DFT results

Calculations on Ca2ZnSnO5 [No. 36] (for T = 300 K) with r2SCAN yield a median group velocity vg of the heat carriers in the most thermally resistive direction of 2.0 km/s and a median lifetime of phonons carrying heat along the worst-conducting direction of 5.7 ps.
Calculations on Nb2RuB2 [No. 128] with r2SCAN yield a vibrational Helmholtz energy A_vib at 50 K of 61 meV per atom, a vibrational Helmholtz energy A_vib at 100 K of 60 meV per atom, a vibrational Helmholtz energy A_vib at 200 K of 51 meV per atom, a vibrational Helmholtz energy A_vib at 298 K of 34 meV per atom, a vibrational Helmholtz energy A_vib at 600 K of -55 meV per atom and a vibrational Helmholtz energy A_vib at 1000 K of -230 meV per atom.
With r2SCAN+rVV10, we obtain for C21H15ClO2S [No. 2] a mean Bader basin volume V_Bader of C of 10.8 Å³, a mean Bader basin volume V_Bader of H of 6.5 Å³, a mean Bader basin volume V_Bader of O of 15.7 Å³, a mean Bader basin volume V_Bader of S of 15.1 Å³ and a mean Bader basin volume V_Bader of Cl of 29.4 Å³.
With TPSS, we obtain for Pd5Pt [No. 123] a DOS within ~0.2 eV of EF of 2.093 states/eV per atom.
Calculations on Pd2NiAl [I4/mmm] with r2SCAN yield a L* value of 80, an a* (CIELAB colour) of 1, a CIELAB b* of 2 and a CIELAB chroma of 2.
Calculations on NiCuAl [No. 63] with r2SCAN yield an average partial charge on nickel by Bader partitioning of -1.41 e, an average partial charge on copper by Bader partitioning of -0.44 e and an average partial charge on aluminum by Bader partitioning of 1.85 e.
With r2SCAN+rVV10, we obtain for C4H5CuN2S3 [No. 14] a repeat distance per layer in the bulk of 9.84 Å and a closest atomic contact between neighboring layers of 2.45 Å.
With DD-RSH-CAM, we obtain for an O self-interstitial (O(i)) in zircon-type YPO4 a (+/0) donor level above the valence band of 2.33 eV, a donor ionization energy (+/0) of 7.71 eV, an acceptor ionization energy (0/−) of 5.55 eV, a (0/−) acceptor level below the conduction band of 4.48 eV, a (−/2−) double acceptor level above the valence band of 6.38 eV and a (−/2−) double acceptor level below the conduction band of 3.66 eV.
Calculations on AuF2 [No. 64] (+2% [001] uniaxial strain, lateral dimensions fixed) with rVV10 yield a lowest zone-center optical phonon frequency (negative if imaginary) of 46.97 cm^-1.
Calculations on Zr2Pt [Pnma] with r2SCAN yield an enthalpy of formation of -0.81 eV atom⁻¹.
With r2SCAN+rVV10, we obtain for a-Si0.51B0.27Ba0.22O1.645 (remark: a learned potential made the glass) a volumetric mass density of 3.181 g/cc, a Young's modulus of 53.602 GPa, a mean cation coordination number of 4.592, an average bond distance of 2.023 Å and a per-atom formation energy of -2.963 eV atom⁻¹.
Calculations on CoMnV4O12 [No. 1] (for T = 300 K) with r2SCAN+U yield a phonon frequency at which cumulative κ_lat reaches 50% of the total of 65 cm^-1 and a phonon frequency at which cumulative κ_lat reaches 90% of the total of 570 cm^-1.
With r2SCAN, we obtain for Y2Rh2In3 [No. 12] (remark: metallic, and in good metals electrons carry most of the heat) a bulk-to-shear modulus ratio of 2.63, a longitudinal sound velocity of 4.29 km/s, a S-wave velocity VS of 2.16 km/s, a Debye sound velocity vD of 2.42 km/s, a Debye temperature of 259 K and a lower limit of lattice thermal conductivity of 0.62 W/mK.
With HSE06, we obtain for TaMoCN [P-3m1] a mean atomic volume of 10.5 Å³ per atom.
With r2SCAN, we obtain for Ca3Al2Ge3 [Pnma] an average partial charge on calcium by Bader partitioning of 1.36 e, an average partial charge on aluminum by Bader partitioning of 1.37 e and an average partial charge on germanium by Bader partitioning of -2.27 e.
Calculations on C15 ZrCo2 [No. 227] with r2SCAN yield a zz component of the Zr electric-field-gradient tensor in its principal axis system of 0.00 ×10²¹ V/m², a zz component of the Co electric-field-gradient tensor in its principal axis system of -3.79 ×10²¹ V/m², a ηQ(Co) of 0.00, a magnitude of the Co quadrupole coupling constant of 38.5 MHz and a maximum cobalt nuclear quadrupole resonance (NQR) frequency of 8.24 MHz.
Calculations on V4SiC2P [No. 187] with r2SCAN yield an enthalpy of formation of -0.70 eV atom⁻¹.
Calculations on Y2MnBBi [No. 64] with r2SCAN+rVV10 yield an enthalpy of formation of -0.55 eV atom⁻¹.
With r2SCAN+rVV10, we obtain for YBi4S7 [No. 8] a B0 of 44 GPa.
Calculations on Zn4MnSe5 [No. 8] with r2SCAN yield a hole effective mass mh* at 4° to the [10−1] axis of 0.54 m₀, a hole effective mass mh* at 21° from the (001) normal of 0.97 m₀ and a hole mass along the b-axis of 2.3 m₀.
Calculations on Sb on Sn's site in CaSnF6 [R-3] with r2SCAN with HSE06 band edges yield an emission FWHM at 300 K for hole capture in charge state 0 of 0.93 eV.
With r2SCAN, we obtain for YNi3Ga2 [No. 191] a Ni–Ga nearest-neighbor distance of 2.41 Å and an Y–Ga nearest-neighbor distance of 2.99 Å.
Calculations on HfNb(PO4)3 [No. 161] with r2SCAN shifted to the HSE06 gap yield a photon energy hν at the 1 per micron onset of direct absorption of 4.73 eV, a computed optical absorption onset relative to Eg of 0.04 eV, a photon energy hν at the 10 per micron onset of direct absorption of 4.99 eV, an optical absorption coefficient for vertical transitions at a wavelength of 589 nm of 0.00 per μm and a photovoltaic efficiency limit of a 0.5 μm film from direct optical transitions of 0.0 %.
With PBEsol, we obtain for RbCaCO3F [No. 187] (at the lattice parameters of RbSrCO3F) a lowest zone-center optical phonon frequency (negative if imaginary) of -107.3 cm^-1, a ⟨ε∞⟩ of 2.432, a long-wavelength refractive index n∞ averaged over polarisation directions of 1.560 and a birefringence (ne − no) of -0.126.
Calculations on YIr3Cu2 [No. 191] with r2SCAN yield a ρλ along the worst axis of 19.3 ×10⁻¹⁶ Ω m².
With r2SCAN, we obtain for Sc6GaS4 [No. 63] a real relative permittivity (n² − k²) at 633 nm of -4.9 and an ε2 at 633 nm of 13.
Calculations on Al7P4Sb3 [No. 160] (at the lattice parameters of Ga7P4Sb3) with PBEsol+D3 (remark: doubtful: the gap is so narrow that the bands may be crossed or inverted) yield a computed Eg (direct) of 0.453 eV.
With r2SCAN+U, we obtain for Sr12Fe8O27 [No. 2] a mean Bader basin volume V_Bader of Sr of 15.9 Å³, a mean Bader basin volume V_Bader of Fe of 7.2 Å³ and a mean Bader basin volume V_Bader of O of 13.1 Å³.
With r2SCAN+rVV10, we obtain for normal spinel MgIn2S4(100) covered by cubic ScPt3(100) a shortest distance across the interface of 2.40 Å and a potential step due to the interface dipole of -1.39 eV.
With r2SCAN+rVV10, we obtain for Ba2Sr5Bi3P2 [No. 139] a C11 of 74.7 GPa, a C12 of 6.3 GPa, a C13 of 12.2 GPa, a C33 of 64.4 GPa, a C44 of 11.9 GPa and a C66 of 13.5 GPa.
Calculations on Ba3SrMg8 [No. 160] with r2SCAN yield a zz component of the Sr electric-field-gradient tensor in its principal axis system of 0.40 ×10²¹ V/m², a ηQ(Sr) of 0.00, a magnitude of the Sr quadrupole coupling constant of 2.93 MHz and a maximum strontium nuclear quadrupole resonance (NQR) frequency of 0.488 MHz.
Calculations on BeZn3Se3Te [No. 156] with PBEsol yield a lowest zone-center optical phonon frequency (negative if imaginary) of 37.01 cm^-1, a Tr(κL)/3 at 300 K of 9.255 W/mK, an in-plane (⊥ c) lattice thermal conductivity at 300 K of 10.37 W/mK and an average κL at 300 K (isotopically pure) of 9.652 W/mK.